{"formula": "Hf2La2O5Se2", "sg": "I4/mmm", "xc": "r²SCAN", "highest phonon frequency [cm-1]": 961, "highest longitudinal phonon frequency at gamma [cm-1]": 961, "mean phonon frequency [cm-1]": 262, "Debye temperature of the mean phonon frequency [K]": 502, "widest phonon gap [cm-1]": 100, "zero point energy [meV/atom]": 48.7}
{"formula": "ZrHfO4", "sg": "I41/a", "xc": "r²SCAN", "volume [Å³/atom]": 11.1}
{"formula": "GaSiSrZn2", "sg": "I4mm", "xc": "r²SCAN", "field gradient Vzz (Sr) [×10²¹ V/m²]": 2.31, "field gradient's asymmetry (Sr)": 0.00, "quadrupole coupling size (Sr) [MHz]": 17.0, "highest NQR line (Sr) [MHz]": 2.83, "field gradient Vzz (Zn) [×10²¹ V/m²]": -3.61, "field gradient's asymmetry (Zn)": 0.26}
{"formula": "Al2Rh3Sc", "sg": "P4/mmm", "xc": "r²SCAN", "plasma frequency [eV]": 3.66, "rms Fermi velocity [×10⁵ m/s]": 5.26, "resistivity times mean free path [×10⁻¹⁶ Ω m²]": 21.2, "lowest plasma frequency [eV]": 3.14, "highest plasma frequency [eV]": 3.89, "resistivity times mean free path along best axis [×10⁻¹⁶ Ω m²]": 19.1}
{"formula": "In4Pt4Sr3", "sg": "Immm", "xc": "r²SCAN", "absorption of a small sphere in water (400 to 700 nm) [μm²/μm³]": 22, "absorption of a small sphere in water (700 to 1350 nm) [μm²/μm³]": 5.8}
{"formula": "CdO6SeZr", "sg": "P312", "xc": "r²SCAN", "mean electron effective mass [m_e]": 0.37}
{"formula": "F5LiSn", "sg": "C2/c", "xc": "r2SCAN shifted to the HSE06 gap", "onset of direct absorption at 1 per μm [eV]": 7.65, "computed onset above band gap [eV]": 0.39, "onset of direct absorption at 10 per μm [eV]": 8.06, "direct absorption at 589 nm [per μm]": 0.00, "efficiency of an ideal solar cell 0.5 μm thick by direct absorption [%]": 0.0}
{"formula": "Mg3Rh", "sg": "P63cm", "xc": "r²SCAN", "formation energy [eV/atom]": -0.34}
{"formula": "S5SnY5", "sg": "C2/m", "xc": "r2SCAN+rVV10", "wavelength (dip in reflectance) [nm]": 480, "reflectance (dip in reflectance) [%]": 21}
{"formula": "Ir2PdSc4Zn", "sg": "R-3m", "xc": "r²SCAN", "remark": "metallic, and in good metals electrons carry most of the heat", "bulk over shear modulus": 2.79, "longitudinal sound speed [km/s]": 4.80, "transverse sound speed [km/s]": 2.36, "mean sound speed [km/s]": 2.65, "Debye temperature [K]": 306, "minimum lattice thermal conductivity [W/(m K)]": 0.79}
{"formula": "wurtzite SeZn", "sg": "P63mc", "experiment": "SeZn (F-43m): thermal conductivity 18 W/(m K) (polycrystal, CVD)", "xc": "Boltzmann equation in r2SCAN", "share of the lattice thermal conductivity that is tunnelling between modes at 300 K by the Boltzmann equation in r2SCAN [%]": 0.31, "ratio of the best direction's lattice thermal conductivity to the worst's at 300 K by the Boltzmann equation in r2SCAN": 1.06, "lattice thermal conductivity in its worst direction at 300 K by the Boltzmann equation in r2SCAN [W/(m K)]": 16.62, "mean width of the phonons, as a share of their frequency, at 300 K by the Boltzmann equation in r2SCAN [%]": 0.91, "mean lattice thermal conductivity at 300 K by the Boltzmann equation in r2SCAN [W/(m K)]": 16.94, "mean lattice thermal conductivity in r2SCAN at 300 K in grains of 20 nm [W/(m K)]": 3.85}
{"formula": "Cm3Os2O10", "sg": "P-1", "case": "189Os Mössbauer spectrum", "xc": "r²SCAN", "isomer shift against a source of ¹⁸⁹Ir (Os) [mm/s]": -0.81}